DFT results

Cr$_{5}$N$_{6}$ (space group P6$_{3}$/mcm, hexagonal) / r2SCAN / Fermi-level DOS projected onto Cr 3d orbitals (per eV per Cr atom) 0.018 / Fermi-level DOS projected onto N 2p orbitals (per eV per N atom) 0.003
Ni$_{9}$IrZn$_{2}$ (space group P4/mmm, tetragonal) / r2SCAN / Fermi-level DOS projected onto Ni 3d orbitals (per eV per Ni atom) 0.79 / Fermi-level DOS projected onto Ir 5d orbitals (per eV per Ir atom) 0.95 / Fermi-level DOS projected onto Zn 3d orbitals (per eV per Zn atom) 0.015
USbSe (space group P4/nmm, tetragonal) / r²SCAN+rVV10 / Fermi-level DOS projected onto U 6d orbitals (per eV per U atom) 0.10 / Fermi-level DOS projected onto U 5f orbitals (per eV per U atom) 1.26 / Fermi-level DOS projected onto Sb 5s orbitals (per eV per Sb atom) 0.043 / Fermi-level DOS projected onto Sb 5p orbitals (per eV per Sb atom) 0.24 / Fermi-level DOS projected onto Se 4p orbitals (per eV per Se atom) 0.047
Ba$_{2}$Mg$_{5}$Ga$_{3}$ (space group Ibam, orthorhombic) / r2SCAN / Fermi-level DOS projected onto Ba 5d orbitals (per eV per Ba atom) 0.91 / Fermi-level DOS projected onto Ga 4s orbitals (per eV per Ga atom) 0.031 / Fermi-level DOS projected onto Ga 4p orbitals (per eV per Ga atom) 1.02
Ti2SnP (space group R3m) / r2SCAN / Fermi-level DOS projected onto Ti 3d orbitals (per eV per Ti atom) 1.15 / Fermi-level DOS projected onto Sn 5s orbitals (per eV per Sn atom) 0.008 / Fermi-level DOS projected onto Sn 5p orbitals (per eV per Sn atom) 0.24 / Fermi-level DOS projected onto P 3p orbitals (per eV per P atom) 0.029
protactinium diantimonide (space group P4/nmm, tetragonal) / r²SCAN+rVV10 / Fermi-level DOS projected onto Pa 6d orbitals (per eV per Pa atom) 0.27 / Fermi-level DOS projected onto Pa 5f orbitals (per eV per Pa atom) 1.73 / Fermi-level DOS projected onto Sb 5s orbitals (per eV per Sb atom) 0.011 / Fermi-level DOS projected onto Sb 5p orbitals (per eV per Sb atom) 0.14
HfZr$_{5}$Rh$_{6}$ (space group C2/m, monoclinic) / r2SCAN / Fermi-level DOS projected onto Hf 5d orbitals (per eV per Hf atom) 0.36 / Fermi-level DOS projected onto Zr 4d orbitals (per eV per Zr atom) 0.46 / Fermi-level DOS projected onto Rh 4d orbitals (per eV per Rh atom) 0.20
NiRhIr$_{6}$ (space group P4/mmm, tetragonal) / r2SCAN / Fermi-level DOS projected onto Ni 3d orbitals (per eV per Ni atom) 0.75 / Fermi-level DOS projected onto Rh 4d orbitals (per eV per Rh atom) 0.75 / Fermi-level DOS projected onto Ir 5d orbitals (per eV per Ir atom) 0.83
PtCuGa$_{2}$ (space group P$\bar{1}$, triclinic) / r2SCAN / Fermi-level DOS projected onto Pt 5d orbitals (per eV per Pt atom) 0.21 / Fermi-level DOS projected onto Cu 3d orbitals (per eV per Cu atom) 0.081 / Fermi-level DOS projected onto Ga 4s orbitals (per eV per Ga atom) 0.066 / Fermi-level DOS projected onto Ga 4p orbitals (per eV per Ga atom) 0.27
Y$_{3}$Co$_{2}$B$_{2}$N$_{3}$ (space group I4/mmm, tetragonal) / r2SCAN / Fermi-level DOS projected onto Y 4d orbitals (per eV per Y atom) 0.12 / Fermi-level DOS projected onto Co 3d orbitals (per eV per Co atom) 0.66 / Fermi-level DOS projected onto B 2p orbitals (per eV per B atom) 0.059 / Fermi-level DOS projected onto N 2p orbitals (per eV per N atom) 0.030
AuMo$_{6}$Te$_{6}$ (space group C2, monoclinic) / r²SCAN+rVV10 / Fermi-level DOS projected onto Au 5d orbitals (per eV per Au atom) 0.22 / Fermi-level DOS projected onto Mo 4d orbitals (per eV per Mo atom) 0.31 / Fermi-level DOS projected onto Te 5s orbitals (per eV per Te atom) 0.005 / Fermi-level DOS projected onto Te 5p orbitals (per eV per Te atom) 0.38
Fe$_{2}$Se (space group Cmcm, orthorhombic) / r²SCAN+rVV10 / Fermi-level DOS projected onto Fe 3d orbitals (per eV per Fe atom) 0.49 / Fermi-level DOS projected onto Se 4p orbitals (per eV per Se atom) 0.32